α-Na2S2 [P-62m, hexagonal] was studied in r2SCAN (remark: signs depend on the cell's orientation), where its second-order nonlinear coefficient d11 equals -0.30 pm/V.
Y3CBiN [P-3m1, trigonal] was studied in r2SCAN, where its N(E_F) equals 0.31 per eV per atom.
Within PBEsol, Zn2Sb2O7 [C2/m, monoclinic] is found to have a frequency of the lowest Γ-point optical mode (negative values denote imaginary frequencies) of 57.73 1/cm, a mean clamped-ion dielectric constant of 4.045 and an orientationally averaged refractive index in the long-wavelength limit of 2.011.
MnCuZn4 [P4/mmm] was studied in r2SCAN, where its reflection dip wavelength λ_dip equals 460 nm and its minimum reflectance of the dip equals 54 %.
Sr3GeO [Imma, orthorhombic] was studied in r²SCAN+rVV10, where its principal EFG component V_zz at the Ge site equals -0.60 ×10²¹ V/m², its EFG asymmetry (Ge) equals 0.89, its magnitude of C_Q(Ge) equals 2.82 MHz, its maximum germanium nuclear quadrupole resonance (NQR) frequency equals 0.439 MHz, its principal EFG component V_zz at the O site equals 0.27 ×10²¹ V/m² and its EFG asymmetry (O) equals 0.32.
Ga2BiAs [P-4m2] was studied in r²SCAN+rVV10, where its Ga 4s PDOS at E_F (states/eV/Ga atom) equals 0.00, its Ga 4p PDOS at E_F (states/eV/Ga atom) equals 0.003, its Bi 6s PDOS at E_F (states/eV/Bi atom) equals 0.00, its Bi 6p PDOS at E_F (states/eV/Bi atom) equals 0.016, its As 4s PDOS at E_F (states/eV/As atom) equals 0.00 and its As 4p PDOS at E_F (states/eV/As atom) equals 0.007.
Within r²SCAN+rVV10 shifted to the HSE06 gap, Sn2CaSe3 [P-3m1, trigonal] is found to have a n_∞ of 3.59, an optical permittivity ε_opt of 12.9, a n(589 nm) of 4.60, a birefringence Δn at long wavelengths of 0.048, a birefringence at a wavelength of 589 nm of 0.669 and a direct optical absorption onset E_onset at 1 μm⁻¹ of 1.22 eV.
Within r2SCAN, MnMg5Se6 [C2/m, monoclinic] is found to have a Pugh ratio (K/G) of 1.48, a compressional wave velocity of 5.39 km/s, a transverse elastic wave velocity v_t of 3.21 km/s, an average sound velocity of 3.55 km/s, a θ_D of 387 K and a glass limit of κ_lat of 0.88 W/mK.
Within r2SCAN, Ag2PdCa8 [Cm, monoclinic] is found to have a Ca 3d PDOS at E_F (states/eV/Ca atom) of 0.55, a Pd 4d PDOS at E_F (states/eV/Pd atom) of 0.073 and an Ag 4d PDOS at E_F (states/eV/Ag atom) of 0.028.
Within r²SCAN+rVV10, YSeI [Pmmn, orthorhombic] is found to have a density of states effective mass of holes of 1.6 m₀, a N_V (300 K) of 4.9e+19 cm^-3 and an energy separation between the two highest valence bands of 0.01 eV.
Within r2SCAN, NiBa4 [Fdd2, orthorhombic] (+1% biaxial strain in the (001) plane) is found to have a largest Ni–ligand distance in the first coordination shell of 3.187 angstrom and an out-of-plane strain ε_⊥ for the (001) orientation of -0.769 %.
Mo4W2Nb3 [P-3m1, trigonal] was studied in r2SCAN, where its number of 4d electrons per niobium atom in filled states equals 4.2, its centre of gravity of the occupied Nb 4d states with respect to the Fermi energy equals -2.30 eV, its number of 5d electrons per tungsten atom in filled states equals 4.8, its centre of gravity of the occupied W 5d states with respect to the Fermi energy equals -2.57 eV, its number of 4d electrons per molybdenum atom in filled states equals 5.2 and its centre of gravity of the occupied Mo 4d states with respect to the Fermi energy equals -2.41 eV.
The V_K^× defect in β-pyrochlore Os2KO6 (K-rich) was studied in r2SCAN, where its E_form equals 3.61 eV.
Within r²SCAN+U, double perovskite In2MnNiO6 is found to have an average Ni vibrational frequency ω_av of 237 1/cm, an average Mn vibrational frequency ω_av of 346 1/cm, an average In vibrational frequency ω_av of 159 1/cm and an average O vibrational frequency ω_av of 441 1/cm.
Within r2SCAN, ZnCuRh2 [C2/m, monoclinic] is found to have a mean atomic volume of 13.2 A^3/atom.
Within r²SCAN+U, MoPb2NaF8 [P2/m, monoclinic] is found to have a number of 2p electrons per fluorine atom in filled states of 5.6 and a fluorine 2p band centre (filled states only, valence band top at zero) of -3.97 eV.
Within HSE06, NiY2F8 [C2/m, monoclinic] is found to have an a of 9.429 angstrom, a unit-cell parameter b of 7.050 angstrom, a c-axis length of 4.594 angstrom, a calculated density of 4.460 g cm⁻³, a mean nearest-neighbour distance of 2.058 angstrom and a lattice parameter β (conventional cell) of 108.7 °.
Within r²SCAN+rVV10, Bi3CuGd5 [P63/mcm, hexagonal] is found to have a Gd 5d PDOS at E_F (states/eV/Gd atom) of 0.48, a Gd 4f PDOS at E_F (states/eV/Gd atom) of 0.011, a Cu 3d PDOS at E_F (states/eV/Cu atom) of 0.058, a Bi 6s PDOS at E_F (states/eV/Bi atom) of 0.020 and a Bi 6p PDOS at E_F (states/eV/Bi atom) of 0.069.
Within r²SCAN + spin-orbit coupling, AlGaIrCo [P4mm, tetragonal] is found to have a spin-only magnetisation of 0.11 T.
Within r2SCAN, SnBeAg2S4 [I-42m, tetragonal] is found to have a Raman shift of the strongest line of 327 1/cm, a Raman peak area percent (strongest line) of 58, a scattering efficiency per unit path length and solid angle of the strongest Raman peak of 14000 ×10⁻⁹ per cm per sr, a Raman scattering efficiency dS/dΩ summed over all modes of 24000 ×10⁻⁹ per cm per sr and an average electronic permittivity ε_el of 6.65.
Pd4Zr3Sb4 [I-42m, tetragonal] was studied in r2SCAN (remark: signs depend on the cell's orientation), where its lattice contribution to the linear electro-optic coefficient r41 equals -0.56 pm/V and its lattice contribution to the linear electro-optic coefficient r63 equals -0.56 pm/V.
Experimentally, Mo3Te4 (R-3) has a band gap of 0 eV (hR15, a metal, no gap). Within r2SCAN, Mo3Te4 [R-3, rhombohedral] is found to have a calculated bandgap energy of 0.00 eV.
Experimentally, HgTe (F-43m) has a work function of 5.9 eV. The (110) surface of rock-salt HgTe [Fm-3m] (ending in half a plane of HgTe over HgTe) was studied in r²SCAN+rVV10, where its workfunction equals 4.98 eV.
Ca4SbSe2Cl [I4/mmm, tetragonal] (on the lattice of Ca4AsSe2Cl) was studied in r2SCAN, where its bulk elastic modulus equals 55 GPa.